MoRhIr6 (P-6m2) by r2SCAN → Re ε_r at 633 nm wavelength -2.9, imaginary part of the dielectric function at 633 nm 37
Na2LiAlP2 (Cmce) by r2SCAN → static k value 11.9
Mg6PtAg5 (Cmmm) by r2SCAN → magnetic moment 0.00 μ_B/atom
Mn2GeCl6 (C2/m), up-up-down-down magnetic structure by HSE06 → maximum spin magnetic moment on a single atom 4.502 μ_B
Rh5Te8 (P-3m1) by r2SCAN → spectral width of the hyperbolic regime 0.00 eV, average imaginary part of the interband relative permittivity (800–2500 nm) 33
zinc selenite (ZnSeO3) (Pnma), substitutional Cl on the O site (Cl_O), on the 8d position, fractional coordinates 0.19, 0.08, 0.37 by r2SCAN with HSE06 band edges → zero-phonon transition energy for hole capture by the q = 0 defect 3.02 eV, E_rel (h⁺ capture at q = 0) 1.15 eV, avg. phonon energy (h⁺ capture at q = 0) 49 meV, lower bound on the HR factor for hole capture at charge 0 23.3, classical barrier height E_b for nonradiative h⁺ capture at q = 0 0.76 eV, vertical emission energy for radiative hole capture by the 0 state 1.87 eV
Al3NiY3Si2 (P-62m) by r2SCAN → elastic constant C11 163 GPa, elastic constant C12 57.3 GPa, elastic constant C13 63.8 GPa, elastic constant C33 190 GPa, elastic constant C44 102 GPa
Sn3Ag2Sr (P6/mmm), constrained to the SrAg2Al3 lattice by TPSS → electronic DOS in a window of about ±0.2 eV centered on the Fermi energy 0.324 states/eV per atom
ordered Mg0.75Hg0.25S (Pmn2_1), interstitial Mg (Mg_i), at the defect's most favorable μ limit by r2SCAN with HSE06 band edges (remark: further charges may be stable) → formation energy at the VBM for charge state +2 -1.33 eV, formation energy at the VBM for charge state +1 0.92 eV, formation energy at the VBM for charge state 0 2.72 eV
Zn3RhLa4 (P4/mmm) by r2SCAN → spectral width of the hyperbolic regime 0.00 eV, average imaginary part of the interband relative permittivity (800–2500 nm) 41
ThTe3 (P21/m) by r2SCAN with spin–orbit coupling (remark: The undoped crystal's own electrons and holes change the coefficient by 10 μV/K or more up to 10¹⁹ per cm³ at 600 K and up to 10²⁰ at 900 K, and the second set's often at heavier doping and lower temperature too. Those values, of which some even have their sign reversed, hang on the gap, and on giving electrons and holes the same relaxation time. r2SCAN usually makes a gap too narrow) → thermopower S (undoped, T = 300 K) -451 uV/K, thermopower S (undoped, T = 600 K) -378 uV/K, thermopower S (undoped, T = 900 K) -324 uV/K
monoclinic hafnium(IV) oxide, substitutional W on the Hf site adjacent to substitutional Y on the Hf site (W_Hf–Y_Hf) by HSE06 (remark: shallow levels aren't counted) → highest stable charge state 1 e, lower limit of the stable charge-state range -2 e
CNGS (calcium niobium gallium silicate) by r2SCAN → u_rms,∥c(Ca, 298 K) 0.098 Å, rms displacement of Ca perpendicular to c at 298 K 0.135 Å, u_rms,∥c(Ga, 298 K) 0.077 Å, rms displacement of Ga perpendicular to c at 298 K 0.082 Å, u_rms,∥c(Nb, 298 K) 0.067 Å, rms displacement of Nb perpendicular to c at 298 K 0.077 Å
Zr4LaSe8 (R-3m) by r2SCAN+rVV10 → average Bader charge of La 1.79 e, average Bader charge of Zr 1.89 e, average Bader charge of Se -1.17 e
Rb2TiO3 (Cmce) by r2SCAN → DOS effective mass m_d* of the conduction band 4.2 mₑ, effective density of states for electrons at T = 300 K 2.1e+20 per cm³, energy difference between the first and second conduction bands 0.00 eV, hole eff. mass 38 mₑ, hole DOS mass m_dh 25 mₑ, hole effective density of states (Nv) at 300 K 3.1e+21 per cm³
BiY4SeS2 (P2/m) by r2SCAN → color coordinate L* 63, colour parameter a* 7, b* value 3, metric chroma C*_ab 8
FeEuSr2O5 (Fmmm) by HSE06 → calculated direct gap E_g^dir 2.20 eV
ZnAu3Cu (C2/c) by r2SCAN → volume-normalized absorption cross section of a small nanosphere in water (400–700 nm) 29 μm²/μm³, volume-normalized absorption cross section of a small nanosphere in water (700–1350 nm) 1.0 μm²/μm³
Nb4MnPt5 (P4/mmm) by r2SCAN → enthalpy of formation -0.72 eV/atom
PtTaSi (Pnma) by r2SCAN → DOS at the Fermi level 0.48 per eV per atom
La2Au2Cu (C2/m) by r2SCAN → atomic volume 24.7 Å3/atom
rubidium trichloromanganate (RbMnCl3) (Pm-3m) by r2SCAN+U → DOS effective mass m_d* of the conduction band 2.0 mₑ, effective density of states for electrons at T = 300 K 7e+19 per cm³, CB1–CB2 separation within the CBM spin channel 0.19 eV, hole eff. mass 2.5 mₑ, hole DOS mass m_dh 13 mₑ, hole effective density of states (Nv) at 300 K 1.1e+21 per cm³
hexagonal manganese monoarsenide by r2SCAN → number of electrons in occupied 3d states per Mn atom 5.5, centre of gravity of the occupied Mn 3d states with respect to the Fermi energy -3.46 eV, number of electrons in occupied 4s states per As atom 1.8, centre of gravity of the occupied As 4s states with respect to the Fermi energy -11.51 eV, number of electrons in occupied 4p states per As atom 4.0, centre of gravity of the occupied As 4p states with respect to the Fermi energy -3.65 eV
FeMnNi2 (P4/mmm), (1,1) superlattice by MEAM (force field) (remark: not the ground state) → VRH shear modulus G 66.40 GPa, Hill Young's modulus E_H 176.2 GPa, single-crystal elastic constant C11 227.3 GPa, single-crystal elastic constant C12 138.0 GPa, single-crystal elastic constant C13 136.2 GPa, single-crystal elastic constant C33 247.1 GPa
Al2La6GeS14 (P3) by r2SCAN → electronic contribution to the dielectric constant 6.27, ionic permittivity 10.4, refractive index (RI) 2.50, double refraction 0.045, sub-gap reflectivity R 0.184, clamped-ion polarisability 82.8 Å³ per formula unit
Ga5P2AsSb2 (I-4m2), biaxially strained by -1% in the (001) plane by PBEsol (remark: doubtful: the gap is so narrow that the bands may be inverted) → electron effective mass m* 0.04 mₑ
Hg2P3Cl (C2/c), interstitial H atom (H_i) by HSE06 → charge-state transition level (+/-) referenced to the VBM 1.56 eV, charge-state transition level (+/-) under the CBM 0.18 eV
PtPdMg2 (Cmmm) by r2SCAN → elastic constant C44 77.2 GPa, elastic constant C55 57.6 GPa, elastic constant C66 79.1 GPa
Rb3AlP2 (Ibam) by r2SCAN+rVV10 shifted to the HSE06 gap → static index of refraction (electronic only) 2.40, electronic contribution to the dielectric constant 5.77, refractive index n (λ = 589 nm) 2.86, zero-frequency electronic birefringence Δn(0) 0.110, optical anisotropy Δn (589 nm) 0.275, direct optical absorption onset E_onset at 1 μm⁻¹ 1.81 eV
layered RhLiO2 (R-3m) by r2SCAN → electron Fröhlich coupling constant 1.98, e⁻ polaron binding energy 115 meV, effective mass of the electron polaron 1.7 mₑ, hole Fröhlich parameter α_h 3.19, polaron binding energy E_p (holes) 190 meV, hole effective mass including the polaron correction 6.0 mₑ
CuPtGaO4 (Imma), at 600 K by r2SCAN → frequency below which phonons contribute 50% of κ_L in 100 nm grains 65 cm^-1, frequency below which phonons contribute 90% of κ_L in 100 nm grains 335 cm^-1
TlCaO3 (Pm-3m) by AM05 → electronic DOS in a window of about ±0.2 eV centered on the Fermi energy 0.253 states/eV per atom